Computed values

1. monoclinic YSc5N6 (space group C2/m, no. 12): r2SCAN + SOC (remark: The undoped crystal's own electrons and holes change the coefficient by 10 μV/K or more up to 10¹⁹ per cm³ at 600 K and up to 10²⁰ at 900 K, and the second set's often at heavier doping and lower temperature too. Those values, of which some even have their sign reversed, hang on the gap, and on giving electrons and holes the same relaxation time. r2SCAN usually makes a gap too narrow. HSE06 gives these bands a gap of 0.94 eV) undoped conductivity over relaxation time (third, 300 K) 0.0020 ×10¹⁸ per Ω m s, undoped conductivity over relaxation time (third, 600 K) 0.23 ×10¹⁸ per Ω m s, undoped conductivity over relaxation time (third, 900 K) 1.4 ×10¹⁸ per Ω m s